Computed values

compound  space group  case  theory  remark  lowest Γ-point phonon frequency excluding acoustic modes (imaginary reported as negative) [cm⁻¹]
Fe2PtAlC  P4/mmm  -  DFT-LDA  doubtful  60.19
Ag₂AuIn  No. 123  constrained to the Pd₂AuIn lattice  DFT (PBEsol)  -  86.54